At the MACE-MPA-0 (machine-learned potential) level, Ba2SiO4 (space group P21/m) shows a volume of the unit cell of 261.7 Å³ and a number of atoms in the cell of 14.
At the r2SCAN+U level, CrB4O6N (space group F-43m) shows a volume of the unit cell (Z = 4) of 377.8 Å³.
At the EAM (force field) level, MoTa2Ti6 (space group P-3, No. 147) (remark: doubtful) shows a volume of the unit cell (9 atoms) of 158.5 Å³.
According to MACE-MPA-0 (machine-learned potential), GaMnV (space group I4mm, No. 107) has a volume of the unit cell (Z = 2) of 77.77 Å³.
According to r²SCAN, TaW4 (space group C2/m, No. 12) has a volume of the unit cell (10 atoms) of 162.3 Å³.
According to r2SCAN+D4, O6Sb2W (space group P-3, No. 147) has a volume of the unit cell of 153.9 Å³ and a number of formula units Z of 1.
At the r2SCAN+rVV10 level, S6Sb3Sc (space group P4/mmm, No. 123) shows a volume of the unit cell of 218.3 Å³ and a number of formula units Z of 1.
According to r²SCAN, HgIn4SSb4 (space group R3m, No. 160) has a volume of the unit cell (hexagonal axes) of 1008 Å³ and a number of atoms in the cell of 30.
At the GGA-PBEsol level, AsAuCa (space group I41md, No. 109) shows a volume of the unit cell of 270.1 Å³ and a number of formula units Z of 4.
At the GGA-PBEsol level, Ta2TiW4 (space group C2/m, No. 12) shows a volume of the unit cell of 226.7 Å³, a number of formula units Z of 2 and a volume per atom of 16.19 Å³.
At the SevenNet-0 (machine-learned potential) level, NbV3O8 (space group Pmmm) shows a volume of the unit cell of 132.9 Å³ and a number of formula units Z of 1.
According to GGA-PBEsol, AlCuFeRu (space group F-43m, No. 216) has a volume of the unit cell of 198.7 Å³ and a number of atoms in the cell of 16.
According to r²SCAN, HfZr2GeO8 (space group P2/m) has a volume of the unit cell of 142.7 Å³ and a number of formula units Z of 1.
At the N12 level, CdMgY2 (space group P4mm, No. 99) shows a volume of the unit cell of 105.0 Å³ and a number of formula units Z of 1.
At the GGA-PBE level, NiRbS3Tb (space group Cmcm, No. 63) shows a volume of the unit cell of 613.7 Å³, a number of atoms in the cell of 24 and a volume per atom of 25.57 Å³.
At the r2SCANh level, chalcopyrite As2SiZn (space group I-42d, No. 122) shows a volume of the unit cell (16 atoms) of 342.2 Å³ and a volume per atom of 21.39 Å³.
According to MACE-MPA-0 (machine-learned potential), MgCu2SnTeSe3 (space group Cm) has a volume of the unit cell of 417.8 Å³, a number of formula units Z of 2 and a volume per atom of 26.11 Å³.
According to r²SCAN, Rh2O3(II)-type In2O3 has a volume of the unit cell of 246.8 Å³, a number of atoms in the cell of 20 and a volume per atom of 12.34 Å³.
At the DFT-LDA level, YNiB4 (space group Cmmm) shows a volume of the unit cell of 220.3 Å³, a number of formula units Z of 4 and a volume per atom of 9.180 Å³.
At the GGA-PBEsol level, TaNb2 (space group Fd-3m) shows a volume of the unit cell of 434.4 Å³ and a number of formula units Z of 8.
According to GGA-PBEsol, Li2PdGa (space group F-43m) has a volume of the unit cell of 216.8 Å³ and a number of formula units Z of 4.
According to revPBE+D3, alpha-Bi2O3 (space group P21/c) has a volume of the unit cell (Z = 4) of 327.6 Å³.
At the SevenNet-l3i5 (machine-learned potential) level, Ge2NiPd2Zr (space group P-4m2, No. 115) shows a volume of the unit cell of 96.32 Å³ and a number of formula units Z of 1.
According to HSE, Zn2Cd2STe3 (space group C2) has a volume of the unit cell of 469.9 Å³ and a number of atoms in the cell of 16.